Computed values

Task: estimate the DFT-r2SCAN result for Sm3NiSi2 [Pnma].
Answer: bulk modulus 75 GPa

Q: What does r2SCAN+U give for ScTi2VO6 [P1]?
A: The bulk modulus is 192 GPa.

Q: What does DFT-HSE06 give for Ti$_{2}$GaN [R$\bar{3}$m]?
A: The bulk modulus is 174 GPa.
In the lab, Ti2GaN (hexagonal) shows a bulk modulus of 189 GPa (from compression to about 50 GPa).

Task: estimate the r2SCAN+U result for V$_{2}$OF$_{4}$ [C2/c].
Answer: bulk modulus 86 GPa

Q: What does DFT-r2SCAN give for CoTi$_{7}$O$_{16}$ [P2$_{1}$/m]?
A: The bulk modulus is 193 GPa.

Task: estimate the DFT-r2SCAN result for PtSi$_{2}$ [Pnnm] (at the lattice parameters of PtGe$_{2}$).
Answer: bulk modulus 92 GPa

Q: What does DFT-r2SCAN give for Ta$_{6}$CN$_{2}$ [P$\bar{3}$1m]?
A: The bulk modulus is 296 GPa.

Q: What does WC give for Cd$_{2}$SPo [I$\bar{4}$2d]?
A: The bulk modulus is 48 GPa.

Q: What does DFT-PBEsol give for NaBiS2 [R3m]?
A: The bulk modulus is 43 GPa.

Task: estimate the DFT-r2SCAN result for Ba$_{2}$Ti$_{6}$O$_{11}$N$_{2}$ [Cm].
Answer: bulk modulus 145 GPa

Q: What does DFT-r2SCAN give for Ba$_{2}$RhAu [P2$_{1}$/m]?
A: The bulk modulus is 33 GPa.

Task: estimate the DFT-PBEsol result for CaAuNiGe$_{2}$ [I$\bar{4}$m2].
Answer: bulk modulus 94 GPa

Q: What does DFT-r2SCAN give for PdPtGe$_{2}$ [Pmn2$_{1}$]?
A: The bulk modulus is 148 GPa.

Q: What does DFT-r2SCAN give for Nb$_{3}$C [Pmmn]?
A: The bulk modulus is 206 GPa.

Q: What does DFT-r2SCAN give for Nb2Rh3In [P4/mmm]?
A: The bulk modulus is 209 GPa.

Q: What does DFT-r2SCAN give for NbAu$_{2}$Zn [P4/mmm]?
A: The bulk modulus is 160 GPa.